First-principles data

HSEsol gives LiClO4 (space group I-42m) a total magnetic moment per formula unit of 0.00 μB.
DFT-r2SCAN predicts that rhombohedral Mo5N4 (space group R-3m, #166) has a magnetic moment of 0.00 μB/formula unit.
DFT-r2SCAN gives Ru2SiB2 (space group Cmmm) a net magnetic moment per formula unit of 0.00 μB.
DFT-r2SCAN predicts that tetragonal SrYAsS (space group P4/mmm, #123) has a magnetic moment per formula unit of 0.00 μB.
MS2 predicts that orthorhombic ScNbNi6 (space group Pmm2, #25) has a net moment of 0.00 μB/formula unit.
DFT-r2SCAN predicts that Sr3V2TlO8 (space group Aem2) has a magnetic moment of 0.24 μB per formula unit.
DFT (LDA) predicts that hexagonal Y6FeSb2 (space group P-62m, #189) has a magnetic moment per formula unit of 0.00 μB.
r2SCAN+rVV10 gives triclinic TcHBrCl6 (space group P1, #1) a total spin moment of 0.00 μB per formula unit.